[r2SCAN] Ba₂BiNpO₆ (space group C2/m): unit cell volume = 340.6 Å³, number of atoms in the cell = 20
[PBE] cubic perovskite SrNbO₃ (space group Pm3̄m): unit cell volume (Z = 1) = 66.95 Å³
[r2SCAN] TiPt4Zn2Ga (space group P4/mmm): unit cell volume = 117.5 Å³, number of formula units Z = 1
[PET-OMAD-S (machine-learned potential)] GaAl₂B₂P₅ (space group Imm2): unit cell volume (Z = 2) = 328.8 Å³
[PET-OMat-S (machine-learned potential)] Au₂CoSn (space group P6̄m2) (remark: not the ground state; doubtful: it relaxed to a cell whose proportions differ from the given one's by over 8%): unit cell volume = 81.73 Å³, number of atoms in the cell = 4
[r2SCAN] CsCl-type AgLi (space group Pm3̄m): unit cell volume = 30.67 Å³, number of formula units Z = 1
[HSE06+D3] NbPt₃ (space group P2₁/m): unit cell volume (16 atoms) = 237.9 Å³
[r2SCAN] Sc₂SnSb (space group Cmcm): unit cell volume = 395.2 Å³, number of atoms in the cell = 16
[r2SCAN+U] AgCoF4 (space group Cmmm): unit cell volume (12 atoms) = 166.0 Å³
[r2SCAN] Tl₂TaSBr₅ (space group I4mm): unit cell volume = 557.6 Å³, number of atoms in the cell = 18
[r2SCAN+rVV10] Ba₄LaS₅ (space group I4/m): unit cell volume (20 atoms) = 613.8 Å³
[r2SCAN] CaRhGe (space group Pnma): unit cell volume = 226.4 Å³, number of atoms in the cell = 12